Computed values

Q: What does DFT (r2SCAN) give for HfZrMo2Si2 [Pmn21]?
A: The unit cell volume (12 atoms) is 199.8 Å³.